DFT results

Ge1 La2 Ni4 P3 (P4mm) was studied in r2SCAN, where its cell volume V equals 159.1 Å³, its number of atoms in the cell equals 10 and its volume per atom equals 15.91 Å³.